We ran DFT-PBE on MgS2O7 (C2, No. 5) and found that its cell volume (20 atoms) is 251.8 Å³.
We ran rev-vdW-DF2 on InYSTe (R-3m, No. 166) and found that its cell volume (hexagonal axes) is 712.2 Å³ and its number of formula units Z is 6.
We ran optB86b-vdW on RhAs3 (Im-3) and found that its cell volume V is 617.9 Å³ and its number of atoms in the cell is 32.
When NiCu3Au5 (Fmm2, No. 42) is calculated with DFT-PBEsol, the unit-cell volume (Z = 4) is 521.1 Å³.
When ReRbF5 (P4/mmm, No. 123) is calculated with DFT-r2SCAN, the cell volume V (Z = 1) is 132.2 Å³.
When GaLiC (F-43m, No. 216) is calculated with PBEsol+D3(BJ), the unit cell volume (Z = 4) is 120.4 Å³.
When ZnHfP (R-3m, No. 166) is calculated with r2SCAN+rVV10, the unit cell volume (hexagonal axes) is 310.9 Å³, the number of atoms in the cell is 18 and the volume per atom is 17.27 Å³.
When In3Ti (Cmmm, No. 65) is calculated with DFT-r2SCAN, the volume of the conventional unit cell is 355.7 Å³ and the number of formula units Z is 4.
We ran r2SCAN+rVV10 on TaTiTbN4 (Pbca, No. 61) and found that its cell volume (56 atoms) is 638.4 Å³.
When Ga4AlP2As3 (I-4m2) is calculated with DFT-r2SCAN, the volume of the unit cell (20 atoms) is 434.9 Å³.
We ran RPBE on α-Hf and found that its unit cell volume is 46.34 Å³ and its number of atoms in the cell is 2.
When ZnCN2 (R-3m, No. 166) is calculated with DFT-r2SCAN, the cell volume (hexagonal axes, Z = 3) is 127.2 Å³.